Task: estimate the rev-vdW-DF2 result for cubic germanium(II) telluride (space group Fm-3m).
Answer: total magnetic moment 0.00 μB/formula unit

Q: What does r2SCAN meta-GGA give for orthorhombic K₂PdBr₃F (space group Amm2)?
A: The total magnetic moment is 0.00 μB/formula unit.

Q: What does r2SCAN meta-GGA give for tetragonal NaZnScF₆ (space group P4₂nm)?
A: The total magnetic moment is 0.00 μB/formula unit.

Q: What does r2SCAN meta-GGA give for trigonal InNbBO₃N (space group P3)?
A: The total magnetic moment is 0.00 μB/formula unit.